First-principles data

When RbK3F4 (Cmmm) is calculated with r2SCAN+SOC, the energy separation of the spin-split valence bands is 0.00 meV, the k-linear spin-splitting coefficient of the valence band is 0.00 eV Å, the CB spin splitting is 0.00 meV and the conduction-band spin-splitting coefficient α is 0.00 eV Å.
When Cu2ZnSiTe2Se2 (Fmm2) is calculated with r2SCAN+SOC (remark: The undoped crystal's own electrons and holes change the coefficient by 10 μV/K or more up to 10¹⁹ per cm³ at 600 K and up to 10¹⁹ at 900 K, and the second set's often at heavier doping and lower temperature too. Those values, of which some even have their sign reversed, hang on the gap, and on giving electrons and holes the same relaxation time. r2SCAN usually makes a gap too narrow. HSE06 gives these bands a gap of 0.85 eV), the ratio of a-axis electrical conductivity to relaxation time at room temperature without doping is 0.0051 ×10¹⁸ per Ω m s, the ratio of a-axis electrical conductivity to relaxation time at 600 K without doping is 0.29 ×10¹⁸ per Ω m s, the ratio of a-axis electrical conductivity to relaxation time at 900 K without doping is 1.6 ×10¹⁸ per Ω m s, the undoped conductivity σ along lattice vector b divided by scattering time τ at room temperature is 0.0018 ×10¹⁸ per Ω m s, the undoped conductivity σ along lattice vector b divided by scattering time τ at 600 K is 0.11 ×10¹⁸ per Ω m s and the undoped conductivity σ along lattice vector b divided by scattering time τ at 900 K is 0.59 ×10¹⁸ per Ω m s.
When Sc2ZnN (Cmcm) is calculated with r2SCAN, quasi-harmonic to first order, the r2SCAN-calculated average linear thermal expansivity at room temperature is 10.39 ppm/K, the average linear thermal expansion coefficient from 300 to 1000 K calculated with r2SCAN is 11.6 ppm/K, the Grüneisen γ (300 K, r²SCAN) is 1.44 and the constant-volume thermal pressure coefficient at room temperature from the r2SCAN functional is 3.43 MPa/K.
We ran DFT-r2SCAN on Zn2SnSiN4 (Pmn2_1) and found that its root-mean-square displacement of silicon atoms along a at 298 K is 0.055 Å, its u_rms(Si) along b at 298 K is 0.056 Å, its rms thermal displacement of Si atoms parallel to c at 298 K is 0.056 Å, its root-mean-square displacement of nitrogen atoms along a at 298 K is 0.066 Å, its u_rms(N) along b at 298 K is 0.065 Å and its rms thermal displacement of N atoms parallel to c at 298 K is 0.065 Å.
When dichromium nitride (Pbcn) is calculated with DFT-r2SCAN, the electric field gradient (EFG) Vzz at chromium nuclei is 3.29 ×10²¹ V/m², the Cr quadrupolar asymmetry parameter ηQ is 0.44, the size of the Cr NMR quadrupolar coupling CQ is 11.9 MHz, the highest nuclear quadrupole resonance frequency of chromium is 6.16 MHz, the electric field gradient (EFG) Vzz at nitrogen nuclei is -0.79 ×10²¹ V/m² and the N quadrupolar asymmetry parameter ηQ is 0.53.
We ran DFT-r2SCAN on Cu3TaNbO8 (P1) and found that its elastic shear modulus is 55.7 GPa, its Young modulus is 145 GPa, its transverse contraction ratio is 0.30, its mass density is 6.57 g/cm³, its bulk modulus of elasticity is 101 GPa and its AU is 1.7.
When a P-3m1 Sc2C(0001)/P3_121 GeO2(10-10) stack is calculated with r2SCAN+rVV10 (remark: this method failed a lab check: work of separation), the work of separation W_sep is 4.19 J/m^2.
We ran DFT-r2SCAN on Pd5Pt (Cmmm) and found that its density of states within about 0.2 eV of the Fermi energy is 1.944 states/eV per atom.
We ran DFT-r2SCAN on Sc4RuAl3 (P4/mmm) and found that its C_abs/V of a small sphere in water (400–700 nm) is 12 μm²/μm³ and its C_abs/V of a small sphere in water (700–1350 nm) is 3.2 μm²/μm³.
When Zr2IrPt (Amm2) is calculated with DFT-r2SCAN, the plasma energy ħω_p is 4.49 eV, the rms Fermi velocity ⟨v_F²⟩^(1/2) is 4.43 ×10⁵ m/s, the resistivity–mean free path product (ρλ) is 11.7 ×10⁻¹⁶ Ω m², the minimum plasma frequency is 3.78 eV, the maximum plasma frequency is 4.90 eV and the ρλ along the most favorable axis is 9.87 ×10⁻¹⁶ Ω m².
We ran DFT-r2SCAN on Ca2YNi4Ga2 (C2/m) and found that its imaginary part of the dielectric constant due to interband transitions at 3 eV is 8.1 and its imaginary part of the dielectric constant due to interband transitions at 5 eV is 5.2.
When Mn4SnSb3 (P-6m2) (spins parallel) is calculated with DFT-r2SCAN (remark: doubtful), the mean atomic volume is 21 Å^3/atom.